Formula; Space group; Case; Theory; Remark; Result; experimental value
AlSb3O3F6; R-3; -; r²SCAN; -; net magnetic moment 0.0 μB/atom; -
radium nickel boride (RaNi12B6); Cmc21; (001) surface, no spin; r²SCAN; -; surface energy 1.9 J/m2; -
Pb2Bi2O4Te; I4/mmm; -; r²SCAN; -; net magnetic moment 0.0 μB/atom; -
YLu2B6; R-3m; -; PBEsol; -; volume 11 Å³/atom; -
antifluorite K2Se; Fm-3m; -; PBEsol; -; lowest optical phonon at the zone centre (negative if imaginary) 121.2 cm⁻¹; -
potassium thallium chloride (KTlCl2); P4/mmm; -; HSE06; -; calculated band gap 3.4 eV; -
SrMg2Bi2 intermetallic; P-3m1; -; r2SCAN+D3(BJ); -; calculated smallest direct gap 1.245 eV; -
lanthanum carbide (LaC8); P6/mmm; -; r²SCAN; -; net magnetic moment 0.0 μB/atom; -
cesium aluminum fluoride (CsAlF4); P-62m; -; r²SCAN; -; static dielectric constant 6; -
O1-LiTiS2; -; -; r²SCAN; -; "least plasma energy over polarisations 1.14 eV; share of sunlight that a flat surface absorbs 68 %; plasmonic quality −ε1/ε2 at 633 nm 0.00; reflectance at 633 nm 18 %; transmittance of daylight through a film 10 nm thick 72 %; contrast of the reflectance between polarisations at 633 nm 9 points"; -
TaMo4 intermetallic; I4/mmm; -; r2SCAN, for the best-conducting or the mean polarisation; above a zero of ε1 at 2.15 eV that is too damped to count; energy of the lowest plasmon for the best-conducting or the mean polarisation 10.96 eV; -
Cu2As2O7; C2/m; -; r²SCAN; -; "largest atomic moment 0.69 μB; magnetisation 0.00 T; lead of parallel spins over the best other order -23 meV per magnetic atom"; -
CdIn2SiP4; I-42m; -; DD-RSH-CAM with spin-orbit coupling; -; calculated band gap 2.1 eV; -
yttrium rhodium hydride (YRhH3); Pm-3m; -; a learned potential, on a structure that the potential relaxed and DFT didn't; -; "volume by a learned potential, on a structure that it relaxed and DFT didn't 9.53 Å³ per atom; formation energy by a learned potential, on a structure that it relaxed and DFT didn't -0.571 eV per atom; energy above rivals by a learned potential, on a structure that it relaxed and DFT didn't 88 meV per atom"; -
SbAl3As4; P-43m; -; GFN1-xTB (tight binding); without LO-TO splitting; highest zone-center phonon frequency 322 cm-1; -
K2Si4O9; P-3; -; r²SCAN; -; "electronic permittivity 2.19; lowest optical vibration -7 cm⁻¹; highest vibration at Γ, with the longitudinal shift 1285 cm⁻¹"; -
NaLi2Bi intermetallic; Fm-3m; -; PBEsol; -; formation energy -0.5 eV/atom; -
Li2Ca intermetallic; Fddd; -; r²SCAN; -; "density 1.05 g/cm³; energy above competing phases 65 meV/atom; cohesive energy 1.70 eV/atom; states at Fermi level 0.60 per eV per atom"; -
K2TaSbO6; R-3m; -; G0W0 from r2SCAN (with r2SCAN's spin-orbit coupling added); -; "calculated least direct gap by G0W0 with spin-orbit coupling 3.71 eV; calculated excess of the least direct gap over the band gap by G0W0 with spin-orbit coupling 0.00 eV"; -
rock-salt CaS; Fm-3m; at 4 GPa; PBEsol; -; "mean electronic relative permittivity 5.382; long-wavelength refractive index (mean over directions) 2.320; birefringence (extraordinary less ordinary index) 0.000"; -
platinum boride (PtB); P-3m1; -; isotropic Eliashberg theory in PBEsol; -; superconducting temperature by isotropic Eliashberg theory 0.0 K; -
lithium manganese phosphide (LiMnP); P4/nmm; -; r²SCAN; -; volume 16 Å³/atom; -
lithium copper germanide (Li2CuGe); F-43m; on the lattice of Li2AuGe; PBEsol; -; "density of states within about 0.2 eV of the Fermi level 0.290 states/eV per atom; mean Fermi velocity 8.685 10⁵ m/s"; -
cesium indium gallium fluoride (Cs2InGaF6); Fm-3m; -; r²SCAN; -; net magnetic moment 0.0 μB/atom; -
calcite CaCO3; R-3c; +0.8% biaxial strain in the (0001) plane; PBEsol; doubtful; lattice thermal conductivity across the c axis at 300 K 3.199 W/(m K); unstrained CaCO3 (calcite, R-3c): thermal conductivity 0.0466 W/(cm K) (single crystal, in the basal plane, 273.2 K)
SrGa2 intermetallic; P6/mmm; -; PBEsol; -; resistivity at 300 K of a square wire 8 nm wide 41.6 μΩ cm; -
sodium tantalum selenide (NaTaSe2); P63/mmc; -; r²SCAN; -; "energy to give off solid Se 1.66 eV per Se atom; mass that the first step gives off as Se 32.7 %"; -
cesium sulfide (Cs2S); -; 2D slab; HSE06; -; ionization energy 2.7 eV; -
LaAu5; P6/mmm; -; r2SCAN+rVV10; -; net magnetic moment 0.0 μB/atom; -
Sr3MgGe2O8; P21/c; -; r2SCAN, averaged at 300 K; -; mean hole mass 5.68 mₑ; -
CdTc2O7S; P3m1; -; r2SCAN with independent particles and HSE06's gap, where absorption reaches 1 per μm; by direct transitions alone, 0.06 eV above the indirect gap; photon energy at which absorption reaches 1 per μm 3.35 eV; -
inverse Heusler Ti2MnAl; -; -; PBEsol; -; "density 5.10 g/cm³; states at Fermi level 0.34 per eV per atom"; -